First-principles data

Calculations on Cd2GeSe4 [I-42m] with r²SCAN+rVV10 yield a conventional cell volume of 390.9 Å³ and a number of formula units Z of 2.